SmNiO3 (R-3)
functional: r²SCAN+U
remark: 4f moments left out
highest magnetic moment on any atom: 1.43 Bohr magnetons
μ0M: 0.22 T
energy by which FM order is favored over the best competing order: 33 meV per magnetic atom

VWO4 (Pbcn)
functional: r²SCAN+U
highest magnetic moment on any atom: 1.55 Bohr magnetons
μ0M: 0.55 T
abs(P(EF)): 100 %
energy by which FM order is favored over the best competing order: 8 meV per magnetic atom

MgTiTe (P3m1)
functional: r²SCAN+rVV10
highest magnetic moment on any atom: 1.08 Bohr magnetons
μ0M: 0.03 T
abs(P(EF)): 16 %

LiCo2O4 (Fd-3m)
functional: r²SCAN
highest magnetic moment on any atom: 0.37 Bohr magnetons
μ0M: 0.19 T
abs(P(EF)): 100 %
energy by which FM order is favored over the best competing order: 12 meV per magnetic atom